Calculated properties

* H8 Sr2 Th1 [Immm]: r2SCAN meta-GGA DOS effective mass md* of the conduction band 2.2 m0, effective density of states at the conduction band edge at 300 K 8.2e+19 per cm³, splitting between the lowest and second-lowest conduction bands 1.47 eV, hole effective mass 0.66 m0, density of states effective mass of holes 1.3 m0, valence-band effective DOS at 300 K 3.9e+19 per cm³
* rutile ZnF2 [P42/mnm], interstitial Cu: HSE06 hybrid DFT charge-state transition level (2+/+) referenced to the VBM 3.15 eV, charge-state transition level (2+/+) under the CBM 3.01 eV
* Zr2Ga [I4/mcm], (110) surface, ending in Zr over 2 Ga: r2SCAN meta-GGA WF 3.33 eV
* Ca4 Sc1 Te5 [I4/mmm]: r²SCAN+rVV10 D(EF) 0.26 per eV per atom